Calculated properties

yttrium copper arsenide YCuAs2 (space group P4/nmm), (102) face by RPBE -> DFT-RPBE OH adsorption energy -1.51 eV, DFT-RPBE OOH adsorption energy 1.78 eV, ΔE_OH* − ΔE_OOH* calculated with RPBE -3.288 eV